Calculated properties

Formula	Symmetry	Theory	Result
Ti2ReIr	No. 225	DFT (r2SCAN)	lowest principal value of ρe-ph at room temperature from the r2SCAN functional 7.10 μΩ cm; ρ_max/ρ_min over crystal directions in r2SCAN 1; phonon contribution to the resistivity at 77 K (Ziman formula, r2SCAN meta-GGA) 0.71 μΩ cm; phonon-limited (1/ρ)(dρ/dT) at room temperature from r2SCAN 0.40 % per K; Drude relaxation time at room temperature 58.5 fs; r2SCAN plasma frequency 3.43 eV
Pd5InAs	No. 123	DFT (r2SCAN)	lowest principal value of ρe-ph at room temperature from the r2SCAN functional 9.78 μΩ cm; ρ_max/ρ_min over crystal directions in r2SCAN 1.56; phonon contribution to the resistivity at 77 K (Ziman formula, r2SCAN meta-GGA) 2.35 μΩ cm; phonon-limited (1/ρ)(dρ/dT) at room temperature from r2SCAN 0.352 % per K; Drude mean free time of electrons at room temperature from the r2SCAN functional 35.5 fs; r2SCAN plasma frequency 3.27 eV
Ir4BeAl3	No. 229	DFT (r2SCAN)	lowest principal value of ρe-ph at room temperature from the r2SCAN functional 1.88 μΩ cm; ρ_max/ρ_min over crystal directions in r2SCAN 1; phonon contribution to the resistivity at 77 K (Ziman formula, r2SCAN meta-GGA) 0.24 μΩ cm; phonon-limited (1/ρ)(dρ/dT) at room temperature from r2SCAN 0.402 % per K; Drude mean free time of electrons at room temperature from the r2SCAN functional 69.0 fs; r2SCAN plasma frequency 6.15 eV
L12 LuAl3	-	DFT (r2SCAN)	lowest principal value of ρe-ph at room temperature from the r2SCAN functional 6.98 μΩ cm
Ti2CuAl5	P4/mmm	DFT (r2SCAN)	lowest principal value of ρe-ph at room temperature from the r2SCAN functional 6.82 μΩ cm; ρ_max/ρ_min over crystal directions in r2SCAN 1.39; phonon contribution to the resistivity at 77 K (Ziman formula, r2SCAN meta-GGA) 0.67 μΩ cm; phonon-limited (1/ρ)(dρ/dT) at room temperature from r2SCAN 0.412 % per K; Drude mean free time of electrons at room temperature from the r2SCAN functional 28.5 fs; r2SCAN plasma frequency 4.52 eV
La3ThAs4	No. 221	DFT (r2SCAN)	lowest principal value of ρe-ph at room temperature from the r2SCAN functional 27.48 μΩ cm; ρ_max/ρ_min over crystal directions in r2SCAN 1; phonon contribution to the resistivity at 77 K (Ziman formula, r2SCAN meta-GGA) 4.54 μΩ cm; phonon-limited (1/ρ)(dρ/dT) at room temperature from r2SCAN 0.36 % per K; Drude mean free time of electrons at room temperature from the r2SCAN functional 17.9 fs; r2SCAN plasma frequency 3.16 eV
HfTi2Ru3	No. 123	DFT (r2SCAN)	lowest principal value of ρe-ph at room temperature from the r2SCAN functional 6.11 μΩ cm; ρ_max/ρ_min over crystal directions in r2SCAN 1.04; phonon contribution to the resistivity at 77 K (Ziman formula, r2SCAN meta-GGA) 0.66 μΩ cm; phonon-limited (1/ρ)(dρ/dT) at room temperature from r2SCAN 0.386 % per K; Drude relaxation time at room temperature 41.0 fs; r2SCAN plasma frequency 4.39 eV
L12 yttrium trialuminide	-	DFT (r2SCAN)	lowest principal value of ρe-ph at room temperature from the r2SCAN functional 8.19 μΩ cm; ρ_max/ρ_min over crystal directions in r2SCAN 1; phonon-limited electrical resistivity at 77 K from the Ziman formula 0.86 μΩ cm; phonon-limited (1/ρ)(dρ/dT) at room temperature from r2SCAN 0.39 % per K; Drude mean free time of electrons at room temperature from the r2SCAN functional 16.8 fs; r2SCAN plasma frequency 5.96 eV
Ca2PdH4	I4/mmm	DFT (r2SCAN)	lowest principal value of ρe-ph at room temperature from the r2SCAN functional 14.39 μΩ cm; ρ_max/ρ_min over crystal directions in r2SCAN 1.57; phonon contribution to the resistivity at 77 K (Ziman formula, r2SCAN meta-GGA) 0.88 μΩ cm; phonon-limited (1/ρ)(dρ/dT) at room temperature from r2SCAN 0.60 % per K; Drude mean free time of electrons at room temperature from the r2SCAN functional 14.0 fs; r2SCAN plasma frequency 4.63 eV
HfBeB	P-6m2	DFT (r2SCAN)	lowest principal value of ρe-ph at room temperature from the r2SCAN functional 10.30 μΩ cm; ρ_max/ρ_min over crystal directions in r2SCAN 1.15; phonon contribution to the resistivity at 77 K (Ziman formula, r2SCAN meta-GGA) 1.07 μΩ cm; phonon-limited (1/ρ)(dρ/dT) at room temperature from r2SCAN 0.462 % per K; Drude mean free time of electrons at room temperature from the r2SCAN functional 12.5 fs; r2SCAN plasma frequency 6.03 eV
A15 Ta3Sb	-	DFT (r2SCAN)	lowest principal value of ρe-ph at room temperature from the r2SCAN functional 63.54 μΩ cm; ρ_max/ρ_min over crystal directions in r2SCAN 1; phonon contribution to the resistivity at 77 K (Ziman formula, r2SCAN meta-GGA) 10.96 μΩ cm; phonon-limited (1/ρ)(dρ/dT) at room temperature from r2SCAN 0.355 % per K; Drude relaxation time at room temperature 11.8 fs; r2SCAN plasma frequency 2.55 eV
PaAs2	No. 129	DFT (r2SCAN)	lowest principal value of ρe-ph at room temperature from the r2SCAN functional 22.97 μΩ cm
BaRuHgGe	No. 129	DFT (r2SCAN)	lowest principal value of ρe-ph at room temperature from the r2SCAN functional 49.82 μΩ cm; ρ_max/ρ_min over crystal directions in r2SCAN 2.16; phonon contribution to the resistivity at 77 K (Ziman formula, r2SCAN meta-GGA) 13.20 μΩ cm; phonon-limited (1/ρ)(dρ/dT) at room temperature from r2SCAN 0.344 % per K; Drude mean free time of electrons at room temperature from the r2SCAN functional 8.6 fs; r2SCAN plasma frequency 3.06 eV
LaIr2B2C	No. 139	DFT (r2SCAN)	lowest principal value of ρe-ph at room temperature from the r2SCAN functional 14.06 μΩ cm
Pd3Cu2Zn	No. 164	DFT (r2SCAN)	lowest principal value of ρe-ph at room temperature from the r2SCAN functional 2.68 μΩ cm; ρ_max/ρ_min over crystal directions in r2SCAN 1.08; phonon contribution to the resistivity at 77 K (Ziman formula, r2SCAN meta-GGA) 0.48 μΩ cm; phonon-limited (1/ρ)(dρ/dT) at room temperature from r2SCAN 0.357 % per K; Drude mean free time of electrons at room temperature from the r2SCAN functional 57.1 fs; r2SCAN plasma frequency 5.51 eV
SrNiGe3	No. 107	DFT (r2SCAN)	lowest principal value of ρe-ph at room temperature from the r2SCAN functional 17.77 μΩ cm; ρ_max/ρ_min over crystal directions in r2SCAN 1.55; phonon-limited electrical resistivity at 77 K from the Ziman formula 3.26 μΩ cm; phonon-limited (1/ρ)(dρ/dT) at room temperature from r2SCAN 0.359 % per K; Drude mean free time of electrons at room temperature from the r2SCAN functional 10.5 fs; r2SCAN plasma frequency 4.82 eV
Sc2AsCl2	No. 164	DFT (r2SCAN)	lowest principal value of ρe-ph at room temperature from the r2SCAN functional 21.66 μΩ cm
ZrNi2Al5	I4/mmm	DFT (r2SCAN)	lowest principal value of ρe-ph at room temperature from the r2SCAN functional 11.41 μΩ cm; ρ_max/ρ_min over crystal directions in r2SCAN 2.22; phonon contribution to the resistivity at 77 K (Ziman formula, r2SCAN meta-GGA) 1.60 μΩ cm; phonon-limited (1/ρ)(dρ/dT) at room temperature from r2SCAN 0.388 % per K; Drude relaxation time at room temperature 19.9 fs; r2SCAN plasma frequency 4.20 eV
B19 MoPt	-	DFT (r2SCAN)	lowest principal value of ρe-ph at room temperature from the r2SCAN functional 13.11 μΩ cm; ρ_max/ρ_min over crystal directions in r2SCAN 2.48; phonon contribution to the resistivity at 77 K (Ziman formula, r2SCAN meta-GGA) 2.30 μΩ cm; temperature coefficient of the phonon-limited resistivity at room temperature 0.37 % per K; Drude mean free time of electrons at room temperature from the r2SCAN functional 10.1 fs; r2SCAN plasma frequency 5.25 eV
Y2B2Cl	P63/mmc	DFT (r2SCAN)	lowest principal value of ρe-ph at room temperature from the r2SCAN functional 12.61 μΩ cm; ρ_max/ρ_min over crystal directions in r2SCAN 15.61; phonon contribution to the resistivity at 77 K (Ziman formula, r2SCAN meta-GGA) 1.61 μΩ cm; temperature coefficient of the phonon-limited resistivity at room temperature 0.43 % per K; Drude mean free time of electrons at room temperature from the r2SCAN functional 18.0 fs; r2SCAN plasma frequency 3.85 eV
YCuGa3	No. 107	DFT (r2SCAN)	lowest principal value of ρe-ph at room temperature from the r2SCAN functional 14.18 μΩ cm; ρ_max/ρ_min over crystal directions in r2SCAN 2.92; phonon contribution to the resistivity at 77 K (Ziman formula, r2SCAN meta-GGA) 3.19 μΩ cm; phonon-limited (1/ρ)(dρ/dT) at room temperature from r2SCAN 0.355 % per K; Drude mean free time of electrons at room temperature from the r2SCAN functional 12.5 fs; r2SCAN plasma frequency 4.64 eV
BaPd2As2	No. 123	DFT (r2SCAN)	lowest principal value of ρe-ph at room temperature from the r2SCAN functional 22.49 μΩ cm; ρ_max/ρ_min over crystal directions in r2SCAN 2.18; phonon contribution to the resistivity at 77 K (Ziman formula, r2SCAN meta-GGA) 5.58 μΩ cm; phonon-limited (1/ρ)(dρ/dT) at room temperature from r2SCAN 0.35 % per K; Drude mean free time of electrons at room temperature from the r2SCAN functional 9.9 fs; r2SCAN plasma frequency 4.24 eV
HfIr2Zn	No. 225	DFT (r2SCAN)	lowest principal value of ρe-ph at room temperature from the r2SCAN functional 8.38 μΩ cm; ρ_max/ρ_min over crystal directions in r2SCAN 1; phonon contribution to the resistivity at 77 K (Ziman formula, r2SCAN meta-GGA) 1.54 μΩ cm; phonon-limited (1/ρ)(dρ/dT) at room temperature from r2SCAN 0.352 % per K; Drude mean free time of electrons at room temperature from the r2SCAN functional 99.9 fs; r2SCAN plasma frequency 2.42 eV
LaPt2B	No. 180	DFT (r2SCAN)	lowest principal value of ρe-ph at room temperature from the r2SCAN functional 36.94 μΩ cm; ρ_max/ρ_min over crystal directions in r2SCAN 1.59; phonon contribution to the resistivity at 77 K (Ziman formula, r2SCAN meta-GGA) 9.73 μΩ cm; phonon-limited (1/ρ)(dρ/dT) at room temperature from r2SCAN 0.365 % per K; Drude mean free time of electrons at room temperature from the r2SCAN functional 13.5 fs; r2SCAN plasma frequency 2.72 eV